We ran r²SCAN on Na2CuP4O12 (space group C2/c) and found that its net moment is 1.00 μB/formula unit.